{"formula": "CuRh₆Ni", "sg": "C2/m", "xc": "r²SCAN", "K0 [GPa]": 254}
{"formula": "hafnium zirconate (HfZrO₄)", "sg": "Pc", "case": "complex formed by the zirconium vacancy and a substitutional tungsten impurity at the hafnium site, ordered alloy structure", "xc": "PBE0", "remark": "a level of W_Hf–v_Zr may be missing", "(0/2-) charge transition level above the VBM [eV]": 2.02, "(2-/3-) charge transition level above the VBM [eV]": 4.08, "(3-/4-) charge transition level above the VBM [eV]": 4.78}
{"formula": "β-NaFeO2-type magnesium silicon nitride", "case": "silicon-on-nitrogen antisite defect, crystallographic site 4a located at 0.11, 0.16, 0.42", "xc": "DD-RSH-CAM", "remark": "further charges may be stable", "(0/1-) charge transition level above the VBM [eV]": 3.49, "(0/1-) charge transition level below the CBM [eV]": 2.96}
{"formula": "PdNa₂P₂O₇", "sg": "C2/c", "case": "hydrogen interstitial defect", "xc": "r2SCAN with HSE06 band edges", "0–0 transition energy for hole capture starting from charge state 0 [eV]": 2.37, "relaxation energy E_rel (hole capture, initial charge 0) [eV]": 1.11, "mean energy of the phonons coupled to hole capture by a centre of charge 0 [meV]": 72, "lower limit of the Huang-Rhys parameter for hole capture at q = 0": 15.3, "classical hole capture barrier (q = 0) [eV]": 0.36, "peak photon energy emitted if hole capture by the 0 charge state is radiative [eV]": 1.27}
{"formula": "PtYP", "sg": "P6̄m2", "xc": "r²SCAN", "K0 [GPa]": 139}
{"formula": "TiSc₅", "sg": "Cmmm", "xc": "r²SCAN", "unscreened intraband plasma energy [eV]": 2.08, "lowest principal unscreened plasma frequency [eV]": 1.75, "lowest plasmon energy [eV]": 5.78, "solar absorptance at zero transmittance [%]": 48, "T_vis of a 10 nm film [%]": 33, "hyperbolic spectral bandwidth Δ(ħω) [eV]": 0.00}
{"formula": "Y₀.₅Bi₀.₅Sc₀.₇₅Lu₀.₂₅O₃/KTa₀.₂₅Nb₀.₇₅O₃ heterojunction on Ba₀.₅Pb₀.₅Zr₀.₅Ge₀.₅O₃(001)", "xc": "a dielectric-dependent hybrid+SOC", "VBO (Y₀.₅Bi₀.₅Sc₀.₇₅Lu₀.₂₅O₃ relative to KTa₀.₂₅Nb₀.₇₅O₃) [eV]": 0.644, "computed band gap Eg of Y₀.₅Bi₀.₅Sc₀.₇₅Lu₀.₂₅O₃ [eV]": 4.19, "computed band gap Eg of KTa₀.₂₅Nb₀.₇₅O₃ [eV]": 2.96}
{"formula": "Fe₂CaGe₂", "sg": "C2/m", "xc": "r²SCAN", "elastic tensor component C46 [GPa]": 4.4}
{"formula": "NiPS3", "sg": "R-3", "case": "at 600 K", "xc": "r2SCAN+rVV10", "phonon thermal conductivity along the a axis [W m-1 K-1]": 5.9, "κph ∥ b [W m-1 K-1]": 5.9, "κ_lat (c axis) [W m-1 K-1]": 0.93}
{"formula": "CaGeF", "sg": "R-3m", "case": "at 300 K", "xc": "r²SCAN", "third-order force as a percentage of the second-order force for classical thermal displacements": 19, "percentage of the inverse lifetime of heat-carrying phonons due to four-phonon collisions": 8, "percentage of lattice thermal conductivity from wave-like tunnelling": 6}
{"formula": "SnAu₆Ba₂Si", "sg": "R3̄m", "xc": "r²SCAN", "ε2^inter(0.5 eV)": 64, "ε2^inter(0.75 eV)": 54, "ε2^inter(1 eV)": 31, "ε2^inter(1.25 eV)": 23, "ε2^inter(1.5 eV)": 21, "ε2^inter(2 eV)": 15}
{"formula": "La₃BSe₆", "sg": "Cmc2₁", "xc": "r2SCAN+rVV10", "number of electrons in occupied 5d states per La atom": 1.8, "number of electrons in occupied 4f states per La atom": 0.2, "centroid of the occupied La 4f PDOS (E_VBM = 0) [eV]": -1.16, "number of electrons in occupied 2p states per B atom": 2.3, "number of electrons in occupied 4p states per Se atom": 4.5, "centroid of the occupied Se 4p PDOS (E_VBM = 0) [eV]": -1.98}
{"formula": "PdCu₂Ir₂", "sg": "R3̄m", "xc": "GGA-PBEsol", "remark": "without LO-TO splitting", "ω_max(Γ) [1/cm]": 252}
{"formula": "VPS4", "sg": "P-1", "xc": "r2SCAN+rVV10", "largest local spin moment inside an integration sphere [Bohr magnetons]": 1.80}
{"formula": "HoCrO4", "sg": "P21/c", "xc": "r²SCAN", "remark": "4f moments left out", "maximum local magnetic moment [Bohr magnetons]": 0.76, "magnetization [T]": 0.16, "lowest energy among non-FM spin configurations, referenced to FM [meV per magnetic atom]": 2}
{"formula": "Ni₅Hf", "sg": "F4̄3m", "xc": "r2SCAN+rVV10", "spin polarization near the Fermi level [%]": -50.37, "max. atomic spin moment ms [Bohr magnetons]": 0.601}
{"formula": "Ni₉Sc₂La", "sg": "R3̄m", "xc": "r²SCAN", "ρλ figure of merit along the worst transport axis [×10⁻¹⁶ Ω m²]": 19.6, "spin polarization P of the electric current [%]": 11}
{"formula": "C₆H₁₀GdN₃O₁₁P₂", "sg": "C2/c", "xc": "r2SCAN+rVV10 shifted to the HSE06 gap", "index of refraction along b at a wavelength of 589 nm": 1.61, "589 nm refractive index for polarization 11° off the c-axis": 1.65, "refractive index at 589 nm in a direction 29° from the a axis": 1.73}
{"formula": "Pu₂MnNa₃Te₆", "sg": "C2/m", "xc": "r2SCAN+rVV10", "magnitude of the spin contribution to the manganese magnetic moment in the presence of SOC [Bohr magnetons]": 4.47, "magnitude of the spin contribution to the plutonium magnetic moment in the presence of SOC [Bohr magnetons]": 4.58, "total spin moment M_spin with spin–orbit coupling (SOC) [μB per formula unit]": 13.76}
{"formula": "Fe₃Ta₂La", "sg": "P4/mmm", "xc": "r²SCAN", "magnetization [T]": 0.18, "spin polarization at the Fermi level [%]": -30}
{"formula": "zinc-blende beryllium monosulfide", "sg": "F4̄3m", "xc": "GGA-PBEsol", "hole effective mass (harmonic mean over directions) [m0]": 0.451}
{"formula": "Ba3In2Si3", "sg": "Cmcm", "xc": "r²SCAN", "volume-normalized absorption cross section of a small nanosphere in water (400–700 nm) [μm²/μm³]": 10, "volume-normalized absorption cross section of a small nanosphere in water (700–1350 nm) [μm²/μm³]": 3.6}
{"formula": "BaBi₆O₂₀P₄", "sg": "P1̄", "xc": "HSE", "computed band gap [eV]": 4.88}
{"formula": "Rh₆Zr₅Hf", "sg": "C2/m", "xc": "r²SCAN", "reflectance at 450 nm [%]": 43, "reflectance at 550 nm [%]": 50, "reflectance at 633 nm [%]": 54, "reflectance at 650 nm [%]": 55}